Computed values

europium platinum germanide EuPtGe3 (I4mm, #107) by r2SCAN -> isochoric heat capacity (50 K) 52.0 J/(mol K), isochoric heat capacity (100 K) 92.0 J/(mol K), isochoric heat capacity (200 K) 114.5 J/(mol K), isochoric heat capacity (298 K) 120.0 J/(mol K), isochoric heat capacity (600 K) 123.5 J/(mol K), isochoric heat capacity (1000 K) 124.5 J/(mol K)
Na4GeO4 (P-1, #2) by a learned potential, quasi-harmonic to first order, at constant pressure, on a structure that the potential relaxed and DFT didn't -> heat capacity at constant pressure at 300 K by a learned potential 185.4 J/(mol K)